Simulation summary

## VTaC (R3m, no. 160)
HSE06 hybrid DFT results
computed electronic band gap: 0.0 eV

## Pb<sub>2</sub>HgNpO<sub>8</sub> (Cmmm, no. 65)
r2SCAN meta-GGA results
Np–O nearest-neighbor distance: 2.01 Å
Pb–O nearest-neighbor distance: 2.16 Å
Hg–O nearest-neighbor distance: 2.22 Å

## wurtzite BAs (P63mc), at 600 K
r2SCAN meta-GGA results
median mean free path of heat-carrying phonons: 310 nm
κ-weighted median phonon speed: 3.4 km s⁻¹
τ<sub>median</sub> of heat-conducting phonons: 80 ps

## Nb<sub>4</sub>Cu<sub>3</sub>Rh (Pmmm, no. 47), on the lattice of Nb4Ir3Rh
HSE06 hybrid DFT results
DOS within ~0.2 eV of E<sub>F</sub>: 0.750 states/eV per atom

## scheelite calcium tungsten oxide, O<sub>i</sub>, in the growth that favours it most
r2SCAN with HSE06 band edges results
remark: further charges may be stable
formation energy ΔE<sub>f</sub> with the Fermi level at the center of the bandgap: 2.63 eV

## Pb<sub>6</sub>Se<sub>5</sub> (C2/m, no. 12), (10-1)-oriented surface
r2SCAN+rVV10 results
surface energy σ: 0.3 J/m2

## GeSb<sub>3</sub>Se<sub>6</sub> (R3, no. 146)
r2SCAN+rVV10 results
per-atom electron population of the occupied Ge(4s) states: 1.7
occupied Ge 4s band center relative to the Fermi level: -7.44 eV
per-atom electron population of the occupied Ge(4p) states: 2.1
per-atom electron population of the occupied Sb(5s) states: 1.8
occupied Sb 5s band center relative to the Fermi level: -8.76 eV
per-atom electron population of the occupied Sb(5p) states: 2.5

## Ba(OH)Br·2H<sub>2</sub>O (P4/nmm, no. 129)
r2SCAN+rVV10 results
slope of E<sub>g</sub> versus pressure: -47.4 meV/GPa
computed hydrostatic deformation potential of the gap (dE_g/dlnV): 1.40 eV
computed rate of change of the minimum vertical gap with the natural logarithm of volume: 1.36 eV
bulk modulus B: 29.6 GPa

## rhombohedral InGaZnO<sub>4</sub>(11-20) with a cubic PrHg(110) overlayer
r2SCAN+rVV10 results
remark: this method failed a lab check: work of separation
interfacial work of separation: 2.18 J/m2

## La<sub>4</sub>SbTe<sub>3</sub> (Cmmm, no. 65)
HSE12s results
DOS within ~0.2 eV of E<sub>F</sub>: 0.453 states/eV per atom

## CsRbGeO<sub>3</sub> (C2/m, no. 12)
r2SCAN meta-GGA results
magnitude of the Rb quadrupole coupling constant: 11.3 MHz
highest NQR transition frequency for Rb: 5.69 MHz
Ge-site V<sub>zz</sub>: 13.7 ×10²¹ V/m²
η<sub>Q</sub>(Ge): 0.87
magnitude of the Ge quadrupole coupling constant: 64.9 MHz
highest NQR transition frequency for Ge: 10.1 MHz

## CaCu6Sb4 (P-6)
r2SCAN meta-GGA results
resistivity × MFP, worst axis: 19.5 ×10⁻¹⁶ Ω m²